First-principles data

Formula; Space group; Theory; Result
hexagonal Nb4WSnC4; P-6m2; PBEsol, fully quasi-harmonic; mean linear thermal expansion at 300 K in the full quasi-harmonic approximation by PBEsol 5.6 10⁻⁶/K
cubic Ac3Po4; I-43d; DFT (PBEsol); "mean linear thermal expansion at 300 K in the full quasi-harmonic approximation by PBEsol 17.9 10⁻⁶/K; share of the positive part of the expansion at 300 K that modes with a negative Grüneisen parameter cancel, by PBEsol 0.0 %"
monoclinic PdP4; P21/c; PBEsol, fully quasi-harmonic; mean linear thermal expansion at 300 K in the full quasi-harmonic approximation by PBEsol 11.3 10⁻⁶/K
tetragonal LaRhSi3; I4mm; DFT (PBEsol); "mean linear thermal expansion at 300 K in the full quasi-harmonic approximation by PBEsol 9.1 10⁻⁶/K; share of the other modes' expansion at 300 K that stiffening modes cancel, by PBEsol 0.0 %"